formula & space group & method & result \\
\hline
trigonal SbGaP$_{2}$ & #156 & PW91 & cell volume (Z = 1) 108.0 Å³; volume per atom 26.99 Å³ \\
orthorhombic Ge$_{2}$SnO$_{4}$ & #55 & GGA-PBEsol & conventional cell volume 202.2 Å³; number of formula units Z 2 \\
BAl2N3 & Cmc21 & GGA-PBEsol & volume of the unit cell (Z = 4) 209.7 Å³ \\
Hf2PtSSe5 & P3m1 & r2SCAN+rVV10 & conventional cell volume 212.9 Å³; number of formula units Z 1 \\
tetragonal BeCd$_{3}$Se$_{4}$ & #121 & PET-MAD-S 1.6 (machine-learned potential) & conventional cell volume (Z = 2) 404.5 Å³ \\
monoclinic Ti$_{15}$IrO$_{32}$ & #5 & r2SCAN+U & volume of the unit cell (Z = 2) 1105 Å³ \\
monoclinic ordered AgGa$_{0.5}$Al$_{0.5}$ & #15 & r²SCAN & unit-cell volume (16 atoms) 266.2 Å³; volume per atom 16.64 Å³ \\
body-centered cubic radium & - & PET-MAD-S 1.6 (machine-learned potential) & volume of the conventional unit cell (2 atoms) 151.2 Å³; volume per atom 75.60 Å³ \\